Simulation summary

* intermetallic Gd2AuSn4 (space group P-4m2, No. 115): GGA-PBEsol unit cell volume (7 atoms) 178.5 Å³
* Ga2NP (space group P3m1, No. 156): LDA unit cell volume (Z = 1) 62.00 Å³
* SnGeSb2Te5 (space group Cm, No. 8): GGA-PBEsol unit cell volume (18 atoms) 559.1 Å³, volume per atom 31.06 Å³
* CaAl2Se2S2 (space group Fddd, No. 70): r²SCAN unit cell volume 5275 Å³, number of formula units Z 32, volume per atom 23.55 Å³
* intermetallic LaAu (space group Pnma, No. 62): r2SCAN0 unit cell volume 222.1 Å³, number of formula units Z 4, volume per atom 27.76 Å³
* TaMoN (tantalum molybdenum nitride) (space group P4/nmm, No. 129): rSCAN unit cell volume (Z = 2) 74.07 Å³
* NaZnO4 (space group P2/m): SevenNet-l3i5 (machine-learned potential) unit cell volume 67.89 Å³, number of atoms in the cell 6
* InGa2As3 (indium gallium arsenide) (space group Imm2, No. 44): r²SCAN unit cell volume 294.5 Å³, number of atoms in the cell 12, volume per atom 24.54 Å³
* Ta (space group Im-3m): CHGNet 0.3.0 (machine-learned potential) unit cell volume 36.72 Å³, number of atoms in the cell 2
* CaCuGa2Ge (calcium copper gallium germanide) (space group I4mm, No. 107): r²SCAN unit cell volume 183.2 Å³, number of formula units Z 2
* intermetallic MgIr3 (space group Imm2, No. 44): r²SCAN unit cell volume 115.1 Å³, number of atoms in the cell 8
* Zr4O4Te3S (space group R3): GGA-PBE unit cell volume (hexagonal axes, 36 atoms) 652.0 Å³, volume per atom 18.11 Å³
* intermetallic TiNb6 (space group I4/mmm, No. 139): GGA-PBEsol unit cell volume 242.0 Å³, number of formula units Z 2
* Ca3GeS (space group Pm-3m, No. 221): SevenNet-0 (machine-learned potential) unit cell volume (5 atoms) 145.9 Å³
* intermetallic Pd2AuAgSn4 (space group P-3m1, No. 164): HSE12 unit cell volume (8 atoms) 170.4 Å³, volume per atom 21.30 Å³
* CsLiCdSe2 (cesium lithium cadmium selenide) (space group P2/m, No. 10): GGA-PBEsol (remark: doubtful: it relaxed to a cell whose proportions differ from the given one's by over 8%) unit cell volume 277.3 Å³, number of atoms in the cell 10, volume per atom 27.73 Å³